Computed values

| compound | symmetry | theory | remark | result |
|---|---|---|---|---|
| monoclinic MgHg2S3 | Cm | DFT-r2SCAN | - | volume of the unit cell 596.3 Å³; number of formula units Z 4 |
| monoclinic CdMn2ZnSe4 | Pm | MACE-MPA-0 (machine-learned potential) | - | cell volume 212.2 Å³; number of formula units Z 1 |
| triclinic TiGe2TeF6 | P1 | r²SCAN+D4 | - | unit-cell volume 187.2 Å³; number of atoms in the cell 10 |
| orthorhombic Ti3W | Immm | DFT-PBEsol | - | volume of the conventional unit cell (Z = 2) 129.4 Å³ |
| WTa2Al | P42/mmc | PET-OMAD-S (machine-learned potential) | - | volume of the unit cell 131.0 Å³; number of formula units Z 2; volume per atom 16.37 Å³ |
| tetragonal bismuth oxyselenide | I4/mmm | DFT-PBE | - | conventional cell volume 191.3 Å³; number of atoms in the cell 10; volume per atom 19.13 Å³ |
| Hf2RuNi | P4/mmm | MACE-MPA-0 (machine-learned potential) | - | cell volume V 66.60 Å³; number of atoms in the cell 4 |
| monoclinic Mg4GeTe3S2 | Cm | DFT-PBEsol | - | volume of the unit cell (20 atoms) 461.3 Å³; volume per atom 23.07 Å³ |
| cubic ordered Zn2Sn0.5Si0.5O4 | F-43m | DFT-r2SCAN | - | cell volume (56 atoms) 595.1 Å³ |
| zinc(II) oxide | - | DFT-PBE | - | cell volume (4 atoms) 49.33 Å³; volume per atom 12.33 Å³ |
| orthorhombic TiVSiGe | Pmm2 | BLYP | - | cell volume V 125.0 Å³; number of formula units Z 2 |
| cubic lithium potassium sulphate | F-43m | PBEsol+D3(BJ) | - | unit cell volume (28 atoms) 440.3 Å³; volume per atom 15.72 Å³ |
| orthorhombic PbHgSeTe | Pmm2 | DFT-PBEsol | - | unit-cell volume (4 atoms) 146.6 Å³; volume per atom 36.64 Å³ |
| monoclinic Rb2ZrCl4Br2 | C2/m | DFT-r2SCAN | - | conventional cell volume 567.9 Å³; number of atoms in the cell 18 |
| tetragonal Ce2RuAlO6 | P4/mmm | PET-OMat-S (machine-learned potential) | - | volume of the conventional unit cell (Z = 1) 115.8 Å³; volume per atom 11.58 Å³ |
| orthorhombic barium orthoborate | Pnnm | DFT-r2SCAN | - | unit-cell volume (Z = 2) 376.0 Å³; volume per atom 17.09 Å³ |
| zinc-blende GaSb | F-43m | DFT-PBEsol | - | volume of the unit cell (Z = 4) 227.9 Å³ |
| monoclinic Mg3Cd3SeSTe4 | Cm | DFT-r2SCAN | - | unit cell volume (24 atoms) 747.8 Å³ |
| monoclinic Rb4OsO4 | C2/m | DFT-r2SCAN | - | volume of the unit cell (18 atoms) 387.4 Å³ |
| tetragonal TiNbCo2 | P4/mmm | DFT-PBEsol | - | unit cell volume (4 atoms) 53.54 Å³ |
| Ca5In2As6 | Pbam | r²SCAN+rVV10 | - | unit cell volume 650.5 Å³; number of atoms in the cell 26; volume per atom 25.02 Å³ |
| orthorhombic BaPb6 | Cmcm | PET-OMAD-S (machine-learned potential) | - | cell volume 1004 Å³; number of atoms in the cell 28; volume per atom 35.87 Å³ |
| rhombohedral SrCdHf2O6 | R3 | DFT-r2SCAN | - | unit-cell volume (hexagonal axes) 397.2 Å³; number of formula units Z 3; volume per atom 13.24 Å³ |
| tetragonal Ag2BaSiSe4 | I-42m | DFT-HSE06 | - | unit cell volume (Z = 2) 424.0 Å³; volume per atom 26.50 Å³ |
| orthorhombic Zr3Ti3Mn2CoPd3 | Cmm2 | SevenNet-l3i5 (machine-learned potential) | - | unit cell volume 388.8 Å³; number of atoms in the cell 24; volume per atom 16.20 Å³ |
| HfCo5 | F-43m | DFT-r2SCAN | - | conventional cell volume 299.6 Å³; number of formula units Z 4 |
| LiEu2RhN2 | Pmmm | DFT-r2SCAN | - | unit cell volume (Z = 1) 102.2 Å³ |
| VCu3 | P63/mmc | MACE-MPA-0 (machine-learned potential) | not the ground state | conventional cell volume 101.7 Å³; number of formula units Z 2; volume per atom 12.71 Å³ |
| orthorhombic LiGdO2 | Pnma | DFT-HSE06 | - | cell volume V (16 atoms) 206.7 Å³ |
| hexagonal Cu3Zn | P63/mmc | DFT-r2SCAN | - | unit-cell volume 95.15 Å³; number of atoms in the cell 8 |
| SrZrO3 | Pnma | DFT-PBE | - | unit cell volume 282.6 Å³; number of formula units Z 4 |
| rhombohedral SnB2TiO6 | R-3 | DFT-PBEsol | - | unit cell volume (hexagonal axes) 330.1 Å³; number of formula units Z 3 |